Calculated properties

At the DFT (LDA) level, a sheet of α-TiCl3 (R-3) (2 layers) shows a density of electronic states g(E) within roughly 0.2 eV on either side of the Fermi level of 0.666 states/eV per atom, a near-E<sub>F</sub> spin polarization of 98.85 % and a highest spin moment of any atom of 0.901 μ_B.
At the DFT (PBEsol) level, Y<sub>6</sub>MnSn<sub>2</sub> (10-10) (P-62m) (20.9 Å film) shows a density of electronic states g(E) within roughly 0.2 eV on either side of the Fermi level of 0.965 states/eV per atom, a near-E<sub>F</sub> spin polarization of 18.20 % and a highest spin moment of any atom of 2.548 μ_B.
According to DFT (PBEsol), La2CuN3 (Immm) has a density of electronic states g(E) within roughly 0.2 eV on either side of the Fermi level of 0.661 states/eV per atom, a Voigt–Reuss–Hill shear modulus of 72.55 GPa, an E<sub>VRH</sub> of 186.5 GPa, a highest spin moment of any atom of 0.097 μ_B, a Hill-averaged Poisson ratio of 0.285 and a polycrystalline longitudinal sound velocity of 5.766 km s⁻¹.
At the DFT (r2SCAN) level, Hf<sub>4</sub>AuS<sub>8</sub> (001) (F-43m) (15.6 Å film) shows a density of electronic states g(E) within roughly 0.2 eV on either side of the Fermi level of 0.298 states/eV per atom.